Simulation summary

We ran MACE-MPA-0 (machine-learned potential) on Co₄Fe in R3̄m and found that its unit cell volume (hexagonal axes, 15 atoms) is 167.9 Å³.
When Au₂CdSiS₃Te in Cm is calculated with PET-MAD-S 1.6 (machine-learned potential), the cell volume is 381.3 Å³, the number of formula units Z is 2 and the volume per atom is 23.83 Å³.
We ran r²SCAN on SrNb4C4 in I4/m and found that its volume of the unit cell (Z = 2) is 259.6 Å³ and its volume per atom is 14.42 Å³.
When RhCo₂Ni in P3m1 is calculated with GGA-PBE, the cell volume V (4 atoms) is 47.69 Å³ and the volume per atom is 11.92 Å³.
We ran r²SCAN on La₅YSn₃ in P6₃/mcm and found that its unit cell volume is 574.7 Å³, its number of atoms in the cell is 18 and its volume per atom is 31.93 Å³.
We ran r²SCAN on Lu₂CdO₄ in Pnma and found that its conventional cell volume is 364.0 Å³ and its number of atoms in the cell is 28.
We ran r2SCAN+rVV10 on ordered Cd₀.₇₅Zn₀.₂₅S₀.₅Se₀.₅ in Cm and found that its conventional cell volume is 404.0 Å³ and its number of atoms in the cell is 16.
We ran r²SCAN on ScZrAu₄ in P4/mmm and found that its cell volume is 111.0 Å³ and its number of atoms in the cell is 6.
We ran HSE on GeSiO₄ in P3₁21 and found that its unit cell volume is 242.3 Å³, its number of formula units Z is 3 and its volume per atom is 13.46 Å³.
We ran GGA-PBE on C14 ZrMn2 in P63/mmc and found that its conventional cell volume (12 atoms) is 172.4 Å³ and its volume per atom is 14.37 Å³.
We ran WC on In₃N₂Sb in I4̄m2 and found that its conventional cell volume (Z = 2) is 255.0 Å³.
When CdHg₂S₃ in P3m1 is calculated with Stillinger-Weber (force field), the volume of the unit cell is 150.2 Å³, the number of formula units Z is 1 and the volume per atom is 25.03 Å³.
We ran r2SCAN+D4 on C₂H₄O₃Se in P1̄ and found that its unit cell volume (Z = 2) is 214.2 Å³.
When rhombohedral Bi in R-3m is calculated with PW91, the unit cell volume (hexagonal axes) is 220.5 Å³, the number of atoms in the cell is 6 and the volume per atom is 36.75 Å³.
When Mo2Re2SSe7 in Cm is calculated with r2SCAN+D3(BJ), the cell volume is 481.8 Å³ and the number of formula units Z is 2.
We ran SevenNet-0+D3(BJ) (machine-learned potential) on Bi2Sb2Se3Te3 in Cm and found that its conventional cell volume is 597.4 Å³, its number of formula units Z is 2 and its volume per atom is 29.87 Å³.
We ran LDA on Ca2SnGeS4 in P2/m and found that its cell volume is 174.6 Å³ and its number of atoms in the cell is 8.
When Pd₂PtAg₅ in Immm is calculated with r²SCAN, the conventional cell volume is 263.8 Å³ and the number of formula units Z is 2.
We ran PET-OMat-S+D3(BJ) (machine-learned potential) on 21R-silicon carbide and found that its conventional cell volume (hexagonal axes) is 431.0 Å³ and its number of formula units Z is 21.
When Sn₃CuO₄ in Amm2 is calculated with rVV10, the volume of the unit cell (Z = 2) is 292.3 Å³ and the volume per atom is 18.27 Å³.
We ran HSE on CaMg₂S₃ in P3̄m1 and found that its unit cell volume (Z = 1) is 115.7 Å³ and its volume per atom is 19.29 Å³.
We ran r2SCAN+U on Ac4NiMn2PdO12 in R-3 and found that its unit cell volume (hexagonal axes, Z = 3) is 755.4 Å³.
We ran r²SCAN on Ca2ReC2 in Pnma and found that its volume of the unit cell (Z = 4) is 360.4 Å³ and its volume per atom is 18.02 Å³.
We ran LDA on TaP (tantalum phosphide) in P6̄m2 and found that its unit-cell volume is 30.35 Å³ and its number of formula units Z is 1.